[HISS] triclinic Th2NAsO [No. 1] (remark: doubtful: it includes the strain energy of another functional's geometry): ΔE relative to the P3m1 configuration = -0.616 meV atom⁻¹